DFT results

B<sub>2</sub>S<sub>3</sub>Cl<sub>2</sub> in P2<sub>1</sub>, #4
functional: r2SCAN+D4
volume: 25.1 A^3/atom

BiMnRuO<sub>6</sub> in P312, #149
functional: r2SCAN
density: 6.99 g/cm³
energy relative to competing phases: -50 meV atom⁻¹
cohesive energy (E<sub>coh</sub>): 4.70 eV per atom

Li<sub>2</sub>VBeH<sub>6</sub> in P2<sub>1</sub>, #4
functional: r2SCAN
density: 1.57 g/cm³
cohesive energy (E<sub>coh</sub>): 2.85 eV per atom

B1 sodium fluoride, uniaxially strained by +2% along [111], zero transverse strain
functional: HSE06@PBE
theoretical lowest direct bandgap: 8.306 eV
lab value: unstrained NaF (Fm-3m): band gap = 11.5 eV

β-titanium trichloride in P6<sub>3</sub>/mcm, #193
functional: r2SCAN+rVV10
density: 2.69 g/cm³
energy relative to competing phases: -77 meV atom⁻¹
cohesive energy (E<sub>coh</sub>): 4.19 eV per atom
lab value: TiCl3 (phase not stated): density = 2.66 g/cm³ (298 K, printed as relative density), cohesive energy = 3.93 eV per atom (heats of formation)

KGdPt<sub>4</sub> in F-43m, #216
functional: r2SCAN
maximum atomic magnetic moment μ<sub>max</sub>: 7.10 μB
magnetization: 0.74 T
absolute spin polarisation at the Fermi level: 27 %
energy advantage of parallel spin alignment over the best alternative arrangement: 17 meV per magnetic atom

CsKAs<sub>3</sub> in Fmmm, #69
functional: r2SCAN
theoretical Kane parameter E<sub>p</sub> for the transition across the lowest direct bandgap: 0.64 eV

gray antimony (Sb), under 1 GPa
functional: LDA
ħω_p (directional average): 2.820 eV
in-plane Drude plasma frequency: 3.172 eV
intraband plasma energy for polarisation parallel to the c axis: 1.932 eV
ρ<sub>0λ</sub> averaged over transport directions: 60.51 10⁻¹⁶ Ω m²
resistivity–mean free path product in the basal plane: 50.06 10⁻¹⁶ Ω m²
c-axis resistivity scaling figure of merit (ρ<sub>0λ</sub>): 103.9 10⁻¹⁶ Ω m²